Q: What does PBE0 give for the W-Ca pair (W_Hf–Ca_Hf) in baddeleyite-type hafnium oxide?
A: The trap level Et − Ev (0/-) is 3.70 eV, the trap level Et − Ev (-/2-) is 4.37 eV and the trap level Et − Ev (2-/3-) is 5.79 eV.

Q: What does DFT-r2SCAN give for ordered SrRuGe0.5Si0.5 (P4mm, tetragonal)?
A: The CIE L* is 68, the redness (a*) is 1, the CIELAB b* is 2 and the C*ab is 2.

Q: What does r2SCAN+rVV10 give for ordered Mg0.5Cd0.5Te0.5Se0.5 (I212121, orthorhombic)?
A: The convex hull distance ΔE_hull is 83 meV/atom, the cohesion energy is 3.00 eV atom⁻¹, the ρ is 4.68 g cm⁻³ and the formation energy with SOC is -0.907 eV atom⁻¹.

Task: estimate the DFT-r2SCAN result for NbPd6Ag (Cmmm).
Answer: ρ 11.33 g cm⁻³, formation energy with respect to competing phases 70 meV/atom, cohesion energy 4.47 eV atom⁻¹ and density of states at the Fermi level 0.55 per eV per atom

Q: What does DFT-HSE06 give for SrZn2O3 (Immm, orthorhombic)?
A: The high-frequency dielectric constant ε∞ is 3.86, the n is 1.97, the optical anisotropy Δn is 0.034, the below-gap reflectance is 0.106 and the αe is 8.61 Å³ per formula unit.

Q: What does DFT-r2SCAN give for a neutral In-site vacancy in Sc2In (P63/mmc, hexagonal) (under indium-rich conditions)?
A: The formation energy of the unrelaxed defect is 3.40 eV and the total moment difference (final − initial) is -0.5 Bohr magnetons.

Q: What does r2SCAN+SOC give for CoAuSb2 (P-3m1, trigonal)?
A: The net spin magnetization is 0.08 T.

Q: What does DFT-r2SCAN give for Ti5NbSb2 (P-4m2, tetragonal)?
A: The net spin moment is 0.55 Bohr magnetons per atom.

Q: What does r2SCAN+U give for Cr3O4 (I41/amd) (at 300 K)?
A: The a-axis phonon thermal conductivity κph is 18 W/m-K, the lattice thermal conductivity along [010] is 18 W/m-K and the κL,c is 16 W/m-K.

Task: estimate the DFT-r2SCAN result for Ca2LaNi8Pt (R-3m, rhombohedral).
Answer: 5d orbital population per La atom (occupied states) 2.6, band center ε_5d − EF of occupied La states -2.93 eV, 4f orbital population per La atom (occupied states) 0.3, band center ε_4f − EF of occupied La states -1.89 eV, 3d orbital population per Ni atom (occupied states) 8.9 and band center ε_3d − EF of occupied Ni states -1.79 eV

Task: estimate the r2SCAN+U result for Li3NbO4 (I-42m).
Answer: compression modulus 65 GPa

Task: estimate the PBEsol+SOC result for La5AsTe4 (I4/mmm, tetragonal).
Answer: ρ (I ∥ a) at 300 K 24 uOhm cm and c-axis resistivity at 300 K 34 uOhm cm

Task: estimate the r2SCAN+U result for Sr2SmCu2NbO8 (I4/mcm, tetragonal).
Answer: net magnetic moment excluding 4f moments 0.00 μB per formula unit

Task: estimate the r2SCAN+rVV10 result for an orthorhombic Mg2SiO4(010)/tetragonal HgCdTe2(100) [zincblende (110)] junction.
Answer: work of separation W_sep 0.71 J/m2, shortest interfacial contact distance 2.13 Å and interface dipole (ID) -0.13 eV

Q: What does DFT-r2SCAN give for Zn2Ge3O8 (C2/m, monoclinic)?
A: The rms displacement of Zn along the a axis at 298 K is 0.076 Å, the rms displacement u_rms of Zn along [010] at T = 298 K is 0.075 Å, the rms vibrational amplitude of zinc in the c direction at 298 K is 0.078 Å, the rms displacement of Ge along the a axis at 298 K is 0.069 Å, the rms displacement u_rms of Ge along [010] at T = 298 K is 0.061 Å and the rms vibrational amplitude of germanium in the c direction at 298 K is 0.055 Å.

Q: What does r2SCAN+rVV10 shifted to the HSE06 gap give for antimony trichloride (Pnma, orthorhombic)?
A: The refractive index at 589 nm for light polarized along a is 2.01, the refractive index nb at 589 nm is 2.14 and the refractive index along the c axis at 589 nm is 2.07.